Simulation summary

Q: What does r2SCAN+rVV10 give for the rubidium bromide RbBr2 (C2/m, monoclinic)?
A: The enthalpy of formation is -1.32 eV per atom.

Q: What does r2SCAN+rVV10 give for Cd(ClO3)2 (Fdd2, orthorhombic)?
A: The enthalpy of formation is -0.30 eV per atom.

Q: What does vdW-DF-cx give for ordered Ga0.5Sc0.5AlBN3 (Cm, monoclinic) (remark: doubtful: it includes the strain energy of another functional's geometry)?
A: The enthalpy of formation is -1.18 eV per atom.

Task: estimate the r²SCAN result for the ytterbium rhodium arsenide Yb4Rh7As6 (Im-3m, cubic).
Answer: enthalpy of formation -1.00 eV per atom